Calculated properties

crystal & symmetry & theory & result \\
\hline
Ca4Au4Bi3As & Imm2 & GGA-PBEsol & unit cell volume 593.4 Å³; number of formula units Z 2 \\
AuCu3-type Ga$_3$Lu & - & GGA-PBEsol & unit cell volume 70.63 Å³; number of atoms in the cell 4 \\
CuNiCo & P4mm & SevenNet-0 (machine-learned potential) & unit cell volume 67.57 Å³; number of formula units Z 2; volume per atom 11.26 Å³ \\
AlLiK$_2$P$_2$ & Ibam & r2SCAN+rVV10 & cell volume 543.1 Å³; number of atoms in the cell 24; volume per atom 22.63 Å³ \\
MoZrNb$_2$Ta$_2$N$_6$ & P$\bar{6}$ & GGA-PBEsol & conventional cell volume (12 atoms) 136.2 Å³ \\
wurtzite ZnS & P63mc & GGA-PBE & volume of the conventional unit cell (Z = 2) 81.00 Å³ \\
Mg$_4$PbTe$_2$SSe$_2$ & Cm & SOGGA & cell volume V 463.3 Å³; number of formula units Z 2; volume per atom 23.16 Å³ \\
InPd$_5$Lu$_4$ & P4/mmm & r²SCAN & unit cell volume 194.9 Å³; number of formula units Z 1; volume per atom 19.49 Å³ \\
AgYHfMg & P4mm & TM & unit cell volume 90.16 Å³; number of formula units Z 1 \\
Cu$_3$Nb & Fm$\bar{3}$m & WC & volume of the unit cell (Z = 4) 207.0 Å³ \\
ThCrAsO$_6$ & P$\bar{3}$1c & r2SCAN+U & volume of the unit cell (18 atoms) 216.9 Å³; volume per atom 12.05 Å³ \\
Au$_3$As & Pm$\bar{3}$m & HSE & cell volume V (Z = 1) 118.4 Å³ \\
LuMg$_5$ & P4/mmm & GGA-PBEsol & conventional cell volume 138.7 Å³; number of formula units Z 1; volume per atom 23.12 Å³ \\
cubic TaSrO$_3$ & - & r2SCAN+rVV10 & conventional cell volume (Z = 1) 65.04 Å³ \\
Al$_2$CuIr$_2$CoZr$_2$ & P$\bar{4}$m2 & r²SCAN & unit cell volume 122.8 Å³; number of formula units Z 1; volume per atom 15.35 Å³ \\
SnAg$_2$MgS$_4$ & I$\bar{4}$2m & r²SCAN & unit cell volume (16 atoms) 382.3 Å³; volume per atom 23.89 Å³ \\
Cr$_2$MnS$_4$ & C2/m & MACE-MPA-0 (machine-learned potential) & cell volume 250.6 Å³; number of atoms in the cell 14 \\
Fe$_4$LiN$_4$ & P$\bar{4}$ & r²SCAN & volume of the unit cell (9 atoms) 92.79 Å³ \\
TiGe$_2$ & Immm & r²SCAN & unit-cell volume (Z = 2) 95.85 Å³ \\
CdZnMgSe$_2$Te & Cm & HISS & volume of the unit cell (Z = 4) 667.3 Å³; volume per atom 27.80 Å³ \\
WLiFrO$_4$ & I$\bar{4}$ & r2SCAN+U & cell volume V 299.3 Å³; number of atoms in the cell 14 \\
InLaO$_3$ & P6$_3$/mmc & MACE-MPA-0+D3(BJ) (machine-learned potential) & cell volume 158.3 Å³; number of formula units Z 2 \\
CrAgGeS$_4$ & Pm & r²SCAN & volume of the conventional unit cell 142.6 Å³; number of atoms in the cell 7 \\
Li2WO4-IV & C2/c & HSE & unit-cell volume 290.0 Å³; number of atoms in the cell 28 \\
low cristobalite (SiO$_2$) & - & LDA & volume of the unit cell (12 atoms) 142.9 Å³ \\
LaNi12B6 & Cmc21 & r²SCAN & volume of the unit cell (Z = 4) 772.2 Å³; volume per atom 10.16 Å³ \\
AlCuOSe & P4/nmm & HSE & unit cell volume (Z = 2) 107.8 Å³ \\
Ti4Si3Ge & Cmmm & GGA-PBEsol & volume of the conventional unit cell 233.8 Å³; number of atoms in the cell 16 \\
Li2BAsO4 & Cc & r²SCAN & unit-cell volume (Z = 4) 433.0 Å³; volume per atom 13.53 Å³ \\
TiGaBiS$_5$ & P2$_1$/m & r2SCAN+rVV10 & cell volume (16 atoms) 370.1 Å³; volume per atom 23.13 Å³ \\
Ga$_2$ZnPo$_4$ & Ama2 & PET-MAD-S 1.6 (machine-learned potential) & conventional cell volume 927.6 Å³; number of formula units Z 4; volume per atom 33.13 Å³ \\
MnAuSn & F-43m & r²SCAN & unit-cell volume (12 atoms) 255.4 Å³; volume per atom 21.28 Å³ \\